Simulation summary

r2SCAN+rVV10 predicts that tetragonal Cs2TaI2Br4 (I4/mmm) has a depth of the other spin channel's band edge below the valence band maximum of 1.83 eV and an onset of opposite-spin states above the bottom of the conduction band of 0.40 eV. r2SCAN+rVV10 predicts that monoclinic C7H5FeNO5 (P21/c) has a depth of the other spin channel's band edge below the valence band maximum of 1.37 eV and an onset of opposite-spin states above the bottom of the conduction band of 0.23 eV. r2SCAN+rVV10 predicts that monoclinic EuGe2I6 (C2/m) has a depth of the other spin channel's band edge below the valence band maximum of 2.09 eV and an onset of opposite-spin states above the bottom of the conduction band of 0.01 eV. DFT (r2SCAN) predicts that triclinic lithium gadolinium double tungstate (P-1) has a depth of the other spin channel's band edge below the valence band maximum of 0.03 eV and an onset of opposite-spin states above the bottom of the conduction band of 0.01 eV.